{"formula": "Li9Cu4Cl7", "sg": "#123", "xc": "optB86b-vdW", "cell volume (Z = 1) [Å³]": 320.2}